r2SCAN meta-GGA run on CsCl-type InRh in Pm-3m, 600 K finished: median free path of the heat carriers = 4.6 nm, median phonon group velocity (heat-carrying modes) = 2.0 km s⁻¹, thermal-conductivity-weighted median phonon lifetime = 2.2 ps